Calculated properties

Crystal  Space group  Case  Theory  Remark  Result
Ni2AgIn  P-6m2  Hg substituting for Ag (site 2 of 3), 1 in 9  DFT-LDA  doubtful: it includes the strain energy of another functional's geometry  energy of substitution -0.55 eV
Co2N  Pn-3m, no. 224  double counting: fixed, bands: pbesol, kelvin: 600  PBEsol+DMFT at 600 K with a fixed double counting, paramagnetic  -  energy gap from paramagnetic DMFT 0.0 eV; DMFT mass enhancement 1/Z 2.97; DMFT electronic specific heat coefficient per formula unit 37.6 mJ/(mol K²); largest long-lived local moment of the paramagnet along a single axis from dynamical mean-field theory 1.02 μ_B; largest instantaneous local magnetic moment along one axis from DMFT 1.73 μ_B
Zn2VN3  Cmc2_1, no. 36  -  r2SCAN meta-GGA  -  ρ_calc 5.40 g/cc; energy relative to the most stable decomposition products -125 meV per atom; crystal binding energy relative to isolated atoms 4.26 eV atom⁻¹
VCoOs  P6_3/mmc, no. 194  -  r2SCAN meta-GGA  -  bulk elastic modulus 278 GPa
Mg4ZnSe5  P21  -  r2SCAN meta-GGA  -  net magnetic moment μ 0.00 Bohr magnetons per atom
V2AlC  R-3m  on the lattice of Ti2AlC  AM05  -  electronic DOS in a window of about ±0.2 eV centered on the Fermi energy 0.877 states/eV per atom; ⟨vF⟩ 2.394 10⁵ m/s
In6MoO12  R-3, no. 148  N_O, 18f site at (0.02, 0.18, 0.88)  r2SCAN with HSE06 band edges  further charges may be stable  (3+/-) level relative to the valence band maximum 2.02 eV; (3+/-) level's depth below the conduction band minimum 1.65 eV
CaAu7Ga2Sn2  Cmmm  -  r2SCAN meta-GGA  -  V/N 20.1 Å3/atom